First-principles data

Calculations on tetragonal In2Fe3Y12 (No. 139) with r²SCAN yield an electron count per formula unit in the interstitial region of 1.09.
Calculations on monoclinic In2Hf5 (No. 12) with r²SCAN yield an electron count per formula unit in the interstitial region of 0.19.
Calculations on monoclinic Zr2Hf5N2 (No. 12) with r²SCAN yield an electron count per formula unit in the interstitial region of 0.11.
With r²SCAN, we obtain for Sc5HfC4 (C2/m) an electron count per formula unit in the interstitial region of 0.47.
With r²SCAN, we obtain for cubic InPtY4 (No. 216) an electron count per formula unit in the interstitial region of 0.13.
With r²SCAN, we obtain for cubic AgPd6Ba12 (No. 204) an electron count per formula unit in the interstitial region of 0.82.
Calculations on hexagonal Al3Mg3Sc2 (No. 187) with r²SCAN yield an electron count per formula unit in the interstitial region of 0.91.
Calculations on tetragonal Y5Si2Sb (No. 140) with r²SCAN yield an electron count per formula unit in the interstitial region of 0.26.